Calculated properties

With DFT-r2SCAN, we obtain for CuZn2GaS4 (I-42m) (at 600 K) a cubic forces at classical thermal displacements percent of harmonic of 28, a four phonon percent of heat carrying phonons scattering of 25 and a tunnelling percent of conductivity of 4. With DFT-r2SCAN, we obtain for MgGeTeO6 (P-31c) (at 300 K) a cubic forces at classical thermal displacements percent of harmonic of 12, a four phonon percent of heat carrying phonons scattering of 3 and a tunnelling percent of conductivity of 3. With DFT-r2SCAN, we obtain for CaPt3O6 (Cmmm) (at 300 K) a cubic forces at classical thermal displacements percent of harmonic of 13, a four phonon percent of heat carrying phonons scattering of 5 and a tunnelling percent of conductivity of 0.00. With DFT-r2SCAN, we obtain for rubidium closo-dodecaborate (Rb2B12H12) (Fm-3) (at 300 K) a cubic forces at classical thermal displacements percent of harmonic of 16. With r2SCAN+U, we obtain for Ba3Mn2ScO9 (P6_3/mmc) (at 600 K) a cubic forces at classical thermal displacements percent of harmonic of 24, a four phonon percent of heat carrying phonons scattering of 9 and a tunnelling percent of conductivity of 22. Calculations on disilver trioxide (Ag2O3) (Fdd2) (at 600 K) with DFT-r2SCAN yield a cubic forces at classical thermal displacements percent of harmonic of 22, a four phonon percent of heat carrying phonons scattering of 12 and a tunnelling percent of conductivity of 4. With r2SCAN+rVV10, we obtain for 2H-tin(IV) sulfide (at 600 K) a cubic forces at classical thermal displacements percent of harmonic of 22, a four phonon percent of heat carrying phonons scattering of 8 and a tunnelling percent of conductivity of 2. With r2SCAN+U+rVV10, we obtain for CoMoTeO6 (P21212) (at 300 K) a cubic forces at classical thermal displacements percent of harmonic of 15, a four phonon percent of heat carrying phonons scattering of 10 and a tunnelling percent of conductivity of 16. Calculations on PtSiS (Pca2_1) (at 600 K) with DFT-r2SCAN yield a cubic forces at classical thermal displacements percent of harmonic of 16, a four phonon percent of heat carrying phonons scattering of 8 and a tunnelling percent of conductivity of 1. With DFT-r2SCAN, we obtain for VCr2Ga (Ama2) (at 600 K) a cubic forces at classical thermal displacements percent of harmonic of 19, a four phonon percent of heat carrying phonons scattering of 14 and a tunnelling percent of conductivity of 3. With r2SCAN+U, we obtain for Ag4Ni3Sb2O10 (C2/m) (at 600 K) a cubic forces at classical thermal displacements percent of harmonic of 22, a four phonon percent of heat carrying phonons scattering of 19 and a tunnelling percent of conductivity of 8. Calculations on fergusonite gadolinium orthoniobate (at 600 K) with DFT-r2SCAN yield a cubic forces at classical thermal displacements percent of harmonic of 20, a four phonon percent of heat carrying phonons scattering of 16 and a tunnelling percent of conductivity of 23. With DFT-r2SCAN, we obtain for Hf2TiNi2Pd2As4 (Pm) (at 300 K) a cubic forces at classical thermal displacements percent of harmonic of 18, a four phonon percent of heat carrying phonons scattering of 3 and a tunnelling percent of conductivity of 3. With r2SCAN+rVV10, we obtain for 2H-PbI2 (P-3m1) (at 300 K) a cubic forces at classical thermal displacements percent of harmonic of 28, a four phonon percent of heat carrying phonons scattering of 18 and a tunnelling percent of conductivity of 6. Calculations on Ba6As3O (Cmc2_1) (at 300 K) with r2SCAN+rVV10 yield a cubic forces at classical thermal displacements percent of harmonic of 23, a four phonon percent of heat carrying phonons scattering of 6 and a tunnelling percent of conductivity of 16. Calculations on BaBPO5 (P3121) (at 300 K) with DFT-r2SCAN yield a cubic forces at classical thermal displacements percent of harmonic of 13, a four phonon percent of heat carrying phonons scattering of 19 and a tunnelling percent of conductivity of 15. Calculations on alpha-Zn3(PO4)2 (C2/c) (at 300 K) with DFT-r2SCAN yield a cubic forces at classical thermal displacements percent of harmonic of 15, a four phonon percent of heat carrying phonons scattering of 25 and a tunnelling percent of conductivity of 14. With DFT-r2SCAN, we obtain for CoAs2 (P21/c) (at 300 K) a cubic forces at classical thermal displacements percent of harmonic of 13, a four phonon percent of heat carrying phonons scattering of 5 and a tunnelling percent of conductivity of 1. With DFT-r2SCAN, we obtain for AgZnPO4 (P21/c) (at 300 K) a cubic forces at classical thermal displacements percent of harmonic of 15. Calculations on Pr2Ta2O7Cl2 (C2/m) (at 600 K) with DFT-r2SCAN yield a cubic forces at classical thermal displacements percent of harmonic of 19, a four phonon percent of heat carrying phonons scattering of 10 and a tunnelling percent of conductivity of 15. Calculations on Ba3Al10GeO20 (C2/m) (at 300 K) with DFT-r2SCAN yield a cubic forces at classical thermal displacements percent of harmonic of 14, a four phonon percent of heat carrying phonons scattering of 9 and a tunnelling percent of conductivity of 12. Calculations on Mg5Te4Se (P3m1) (at 300 K) with r2SCAN+rVV10 yield a cubic forces at classical thermal displacements percent of harmonic of 23, a four phonon percent of heat carrying phonons scattering of 16 and a tunnelling percent of conductivity of 2. Calculations on La2TiVO6 (P21/c) (at 600 K) with r2SCAN+U yield a cubic forces at classical thermal displacements percent of harmonic of 21, a four phonon percent of heat carrying phonons scattering of 7 and a tunnelling percent of conductivity of 23. Calculations on CaPdP2O7 (Imma) (at 600 K) with DFT-r2SCAN yield a cubic forces at classical thermal displacements percent of harmonic of 19, a four phonon percent of heat carrying phonons scattering of 16 and a tunnelling percent of conductivity of 23.